First-principles data

PBEsol gives Fe₅AlSi₄ (P4/mmm) a cell volume of 104.2 Å³, a number of atoms in the cell of 10 and a volume per atom of 10.42 Å³. r²SCAN0 predicts that K₂Pt₃Se₄ (Fmmm) has a conventional cell volume of 943.9 Å³, a number of formula units Z of 4 and a volume per atom of 26.22 Å³. PBEsol predicts that In4Si (P-1) has a unit-cell volume of 240.8 Å³ and a number of atoms in the cell of 10. r²SCAN+rVV10 predicts that Na₂PdS₂ (Cmc2₁) has a conventional cell volume (20 atoms) of 391.4 Å³. SevenNet-0 (machine-learned potential) predicts that cubic calcium titanium trioxide (Pm3̄m) has a volume of the unit cell of 58.81 Å³ and a number of atoms in the cell of 5. PBEsol gives Hf₈Al₃Pb (P422) a cell volume V of 245.6 Å³ and a number of formula units Z of 1. r²SCANh predicts that YMg₃Sb₅Se₆S₆ (Cm) has a cell volume of 1123 Å³, a number of formula units Z of 2 and a volume per atom of 26.73 Å³. r²SCAN+D3(BJ) predicts that ditungsten trinitride (P6₃/mmc) has a unit cell volume (Z = 2) of 111.2 Å³ and a volume per atom of 11.12 Å³. r²SCAN+rVV10 gives Zn2In2S5 (R3m) a conventional cell volume (hexagonal axes, Z = 3) of 588.6 Å³. HSE12 gives Hf3WO8 (Immm) a unit cell volume of 294.0 Å³ and a number of formula units Z of 2. rigid-ion Morse (force field) gives cubic SrSnO3 (Pm-3m) a unit cell volume of 67.32 Å³ and a number of formula units Z of 1. PET-MAD-S 1.6 (machine-learned potential) gives Sc₃BSn (Pm3̄m) a unit-cell volume (Z = 1) of 100.2 Å³ and a volume per atom of 20.04 Å³. r2SCAN gives Pt₄CuAl (P2/m) a unit cell volume of 86.70 Å³, a number of formula units Z of 1 and a volume per atom of 14.45 Å³. r²SCAN+SOC predicts that LaCuAl3 (I4mm) has a conventional cell volume of 195.9 Å³ and a number of formula units Z of 2. HSE06 gives HfZr₃Zn₄ (Im3̄m) a volume of the conventional unit cell of 293.7 Å³ and a number of formula units Z of 2. r2SCAN gives Sr2MnP2 (Cmc21) a volume of the conventional unit cell of 518.2 Å³, a number of atoms in the cell of 20 and a volume per atom of 25.91 Å³. PBEsol predicts that RhCuAl₂ (C2/m) has a unit cell volume of 107.9 Å³ and a number of formula units Z of 2. r2SCAN gives AgGaAl₄S₈ (P4̄2m) a cell volume of 303.9 Å³ and a number of atoms in the cell of 14. PET-OMAD-S (machine-learned potential) gives Ta₅Rh (P4/mmm) a unit cell volume (Z = 1) of 101.7 Å³ and a volume per atom of 16.96 Å³. SG4 predicts that Be2Mg5ZnS8 (C2) has a unit-cell volume of 627.8 Å³ and a number of formula units Z of 2. r2SCAN predicts that PrRhAs (I4₁md) has a cell volume V of 258.0 Å³, a number of formula units Z of 4 and a volume per atom of 21.50 Å³. r2SCAN predicts that Ag₂SiO₅ (P1̄) has a cell volume of 913.9 Å³ and a number of formula units Z of 8. r2SCAN gives LaZnAl (Imma) a volume of the conventional unit cell (Z = 4) of 258.7 Å³. BEEF-vdW gives VCr₆ (C2/m) a volume of the unit cell of 165.0 Å³, a number of atoms in the cell of 14 and a volume per atom of 11.78 Å³.